Calculated properties

| formula | space group | theory | result |
|---|---|---|---|
| Zr3FeGe3 | C2/m | r2SCAN | cell volume V (28 atoms) 496.2 Å³; volume per atom 17.72 Å³ |
| K2Cu2ThSe4 | C2/m | r2SCAN | volume of the unit cell 465.8 Å³; number of formula units Z 2; volume per atom 25.88 Å³ |
| RuNb<sub>3</sub> | Pm-3n | HSE06 | cell volume V (Z = 2) 134.1 Å³; volume per atom 16.76 Å³ |
| CuPd<sub>2</sub>Cd | Fm-3m | PBEsol | unit cell volume (16 atoms) 236.2 Å³; volume per atom 14.77 Å³ |